Simulation summary

crystal & space group & theory & result \\
\hline
trigonal MgBaO$_{2}$ & P3$_{1}$21 & r2SCAN & volume of the conventional unit cell 203.8 Å³; number of formula units Z 3 \\
monoclinic HgAg$_{2}$GeTe$_{3}$Se & Cm & r2SCAN+rVV10 & volume of the conventional unit cell 478.6 Å³; number of atoms in the cell 16 \\
NbTa & Cmmm & LAK & volume of the conventional unit cell 76.57 Å³; number of formula units Z 2 \\
monoclinic Cd$_{3}$O$_{2}$S & Cc & HSE06 & volume of the conventional unit cell 452.2 Å³; number of formula units Z 4 \\